| Compound | Symmetry | Theory | Unit-cell volume (16 atoms) [Å³] | Volume per atom [Å³] |
|---|---|---|---|---|
| SrGeN2 | P21/c | r2SCAN | 243.4 | 15.21 |